Calculated properties

[r²SCAN+rVV10] LiLa(CN₂)₂ [P2₁/m, no. 11]: largest longitudinal-mode acousto-optic figure of merit = 9.40 10⁻¹⁵ s³/kg, largest Brillouin scattering figure of merit n⁷p²/ρv = 553.5 10⁻⁹ m² s/kg, pressure coefficient of the mean refractive index = 4.88 10⁻³ per GPa, maximum stress-optic coefficient = 36.9 per TPa